Pnma SrIn2O4(100) on P63/mmc MoS2(0001) by r2SCAN+rVV10 with HSE06 band edges => valence offset (film less substrate) -0.103 eV, conduction offset (film less substrate) 1.94 eV
lanthanum yttrium oxide [C2] by r2SCAN => switching barrier upper bound 151 meV/atom, polar well depth upper bound 134 meV/atom, ideal switching field upper bound 3078 MV/cm, non-polar reference's energy above the crystal 134 meV/atom
C3 Cl1 O3 Tc1 [I-43m] by r2SCAN+rVV10 => electron effective mass 3.20 m_e
valentinite (antimony(III) oxide) by r2SCAN => field gradient Vzz (Sb) -37.8 ×10²¹ V/m², field gradient's asymmetry (Sb) 0.36, quadrupole coupling size (Sb) 496 MHz, highest NQR line (Sb) 145 MHz
CrRh7 [Fm-3m] by r2SCAN with spin–orbit coupling => orbital moments (spins along a, Cr) 0.011 μB
CaMn2O4 marokite, at 600 K by r2SCAN+U => cubic forces at classical thermal displacements percent of harmonic 21, four phonon percent of heat carrying phonons scattering 19, tunnelling percent of conductivity 24
Ag10W3O14 [P2] by r2SCAN => magnetic moment 0.0 μB/atom
Pd3 Ru3 V2 [Pmmm] by r2SCAN => permittivity at 633 nm (ε1) -14, permittivity at 633 nm (ε2) 52
Au1 Ni1 Pd1 Pt1 [P4mm] by r2SCAN => sizes of spin moments (with spin-orbit coupling, Ni) 1.09 μB, sizes of spin moments (with spin-orbit coupling, Pd) 0.25 μB, sizes of spin moments (with spin-orbit coupling, Pt) 0.30 μB, net spin moment (with spin-orbit coupling) 1.56 μB per formula unit
Ag1 Sc1 Zn4 [P6/mmm] by r2SCAN => bulk modulus 91 GPa
Nd2 O5 S2 Ti2 [I4/mmm], S vacancy, in the growth that favours it most by r2SCAN with HSE06 band edges (remark: further charges may be stable) => formation energy with Fermi level at valence band top (charge +2) -2.01 eV, formation energy with Fermi level at valence band top (charge +1) 0.01 eV, formation energy with Fermi level at valence band top (charge 0) 2.04 eV
P-4m2 InGaSb2(100) [zincblende (110)] deposited on R-3 MgPSe3(0001) by r2SCAN+rVV10 => work of separation 0.194 J/m², shortest distance across 3.69 Å, interface dipole 0.0693 eV